DFT results

Mg₃HgO₄ (space group Cmmm); r2SCAN; unit cell volume: 171.8 Å³; number of atoms in the cell: 16
epsilon-Fe2N-type V₂C; LDA; unit cell volume (9 atoms): 93.59 Å³
InAu₂SnBi (space group C2/m); HSE06; unit cell volume: 504.9 Å³; number of atoms in the cell: 20; volume per atom: 25.25 Å³
Li₃NbO₄ (space group I4/mmm); PBEsol; unit cell volume: 141.6 Å³; number of atoms in the cell: 16; volume per atom: 8.851 Å³
Bi₂O₂Se (space group I4/mmm); PBE; unit cell volume: 191.3 Å³; number of atoms in the cell: 10
AuAgIn (space group F-43m); PBEsol; unit cell volume (Z = 4): 258.7 Å³
Tl₂PbTe₂ (space group R-3m); r2SCAN+rVV10; unit cell volume (hexagonal axes, Z = 3): 515.9 Å³
SrCo₅In (space group R-3m); PBE; unit cell volume (hexagonal axes): 658.6 Å³; number of formula units Z: 6; volume per atom: 15.68 Å³
BaTe₃ (space group Cmcm); LDA; unit cell volume (Z = 4): 587.0 Å³; volume per atom: 36.69 Å³
Hf5W4 (space group I4/mmm); PET-MAD-S 1.6 (machine-learned potential); unit cell volume: 341.1 Å³; number of formula units Z: 2; volume per atom: 18.95 Å³
Hf₃TiCN₃ (space group Pmm2); PET-OMAD-S (machine-learned potential); unit cell volume: 88.88 Å³; number of atoms in the cell: 8; volume per atom: 11.11 Å³
Na₂WF₄Cl₂ (space group P4/mmm); PET-MAD-S 1.6 (machine-learned potential) (remark: doubtful: it relaxed to a cell whose proportions differ from the given one's by over 8%); unit cell volume (Z = 1): 181.7 Å³; volume per atom: 20.19 Å³
Pt₂SnSi₂ (space group P6₃/mmc); MACE-MPA-0 (machine-learned potential); unit cell volume: 178.4 Å³; number of formula units Z: 2; volume per atom: 17.84 Å³
Mn₄Fe₅Si₃ (space group Imm2); HISS; unit cell volume (24 atoms): 324.8 Å³; volume per atom: 13.53 Å³
FeWCoNi (space group Cmme); MACE-MPA-0 (machine-learned potential); unit cell volume: 189.2 Å³; number of atoms in the cell: 16; volume per atom: 11.83 Å³
Pt; GFN1-xTB (tight binding); unit cell volume: 69.11 Å³; number of atoms in the cell: 4; volume per atom: 17.28 Å³
MnSb₂ (space group Pa-3); SevenNet-0 (machine-learned potential); unit cell volume: 256.1 Å³; number of atoms in the cell: 12
MgCd2As2 (space group P-3m1); r2SCAN; unit cell volume (5 atoms): 111.5 Å³; volume per atom: 22.30 Å³
In₃AlP₃As (space group Aem2); PBEsol; unit cell volume: 786.5 Å³; number of atoms in the cell: 32
HfNH (space group F-43m); r2SCAN; unit cell volume (12 atoms): 121.7 Å³
PdP₄S₆ (space group F-43m); r2SCAN+rVV10; unit cell volume: 1085 Å³; number of formula units Z: 4
FePt₃ (space group Pmmm); EAM (force field); unit cell volume: 55.56 Å³; number of atoms in the cell: 4
W₂NiAl₃ (space group R-3m); OFR2; unit cell volume (hexagonal axes, Z = 3): 242.9 Å³
HfZrO₄ (space group P4/nbm); PBEsol; unit cell volume: 130.1 Å³; number of atoms in the cell: 12